DFT (PBEsol) run on BiS (bismuth monosulfide) (space group Fm-3m) finished: conventional cell volume = 205.7 Å³, number of atoms in the cell = 8
DFT (r2SCAN) run on GdOF (gadolinium oxide fluoride) (space group Cmcm) finished: conventional cell volume (Z = 4) = 195.2 Å³, volume per atom = 16.27 Å³
DFT (PBEsol) run on Ge5C3 (space group I-42m) finished: conventional cell volume (Z = 2) = 228.4 Å³
DFT (r2SCAN) run on intermetallic TiCuAl3 (space group P4/mmm) finished: conventional cell volume = 224.2 Å³, number of formula units Z = 3
r²SCAN+D3(BJ) run on RbLiTeCl6 (space group P312) finished: conventional cell volume = 272.4 Å³, number of atoms in the cell = 9
DFT (r2SCAN) run on Ca3Si2P4 (space group P21/c) finished: conventional cell volume (36 atoms) = 787.0 Å³
r²SCAN+rVV10 run on intermetallic LiSrBi (space group P63/mmc) finished: conventional cell volume (Z = 2) = 174.9 Å³, volume per atom = 29.15 Å³
RPBE run on magnesium zinc oxide (MgZnO2) (space group R-3m) finished: conventional cell volume (hexagonal axes) = 246.0 Å³, number of formula units Z = 6
PET-MAD-S 1.6 (machine-learned potential) run on potassium calcium magnesium fluoride (K2CaMgF6) (space group Fm-3m) finished: conventional cell volume (40 atoms) = 586.3 Å³
r²SCAN+D4 run on Sb10S3 (space group R-3m) finished: conventional cell volume (hexagonal axes) = 1108 Å³, number of formula units Z = 3
DFT (r2SCAN) run on intermetallic RuRhAl2 (space group Fm-3m) finished: conventional cell volume (16 atoms) = 210.8 Å³
HSE06+D3(BJ) run on SbAsOS2 (space group Cmc21) finished: conventional cell volume = 400.3 Å³, number of formula units Z = 4